Calculated properties

GdOF (space group R-3m)
functional: DFT-HSE06
unit-cell volume (hexagonal axes): 250.0 Å³
number of atoms in the cell: 18

Hf2CN4 (space group P-3m1)
functional: DFT (LDA)
unit-cell volume: 83.11 Å³
number of atoms in the cell: 7
volume per atom: 11.87 Å³

SbAl4N2As3 (space group I-4m2)
functional: DFT-HSE06
unit-cell volume: 354.6 Å³
number of formula units Z: 2
volume per atom: 17.73 Å³

CsMgTlF4 (space group I4mm)
functional: vdW-DF-cx
unit-cell volume (14 atoms): 248.4 Å³
volume per atom: 17.74 Å³

NiBe5B (space group P4/mmm)
functional: DFT-r2SCAN
unit-cell volume: 56.84 Å³
number of formula units Z: 1

SrPt2Zn3 (space group C2/m)
functional: PET-OMat-S (machine-learned potential)
unit-cell volume: 485.3 Å³
number of atoms in the cell: 24
volume per atom: 20.22 Å³

ordered Si0.5Ge0.375Sn0.125 (space group P3m1)
functional: TM
unit-cell volume (8 atoms): 178.3 Å³

TiNb2Al3 (space group P4/mmm)
functional: DFT-r2SCAN
unit-cell volume: 98.88 Å³
number of atoms in the cell: 6
volume per atom: 16.48 Å³

Y2CuAg (space group P4/mmm)
functional: DFT-r2SCAN
unit-cell volume: 89.08 Å³
number of formula units Z: 1
volume per atom: 22.27 Å³

CsNa3In4Te8 (space group Pccm)
functional: r2SCAN+rVV10
unit-cell volume: 1048 Å³
number of atoms in the cell: 32

Cs2AgYCl6 (space group P4/mmm)
functional: DFT-PBEsol
unit-cell volume: 308.3 Å³
number of atoms in the cell: 10

Fe5HfS8 (space group R-3m)
functional: DFT-r2SCAN
unit-cell volume (hexagonal axes, Z = 3): 769.4 Å³
volume per atom: 18.32 Å³